Calculated properties

MgTi3O6 (space group #148) by r2SCAN+rVV10 → unit cell volume (hexagonal axes) 318.8 Å³, number of formula units Z 3, volume per atom 10.63 Å³
Sc2NiSi3 (space group #69) by r2SCAN meta-GGA → unit cell volume 778.6 Å³, number of formula units Z 8, volume per atom 16.22 Å³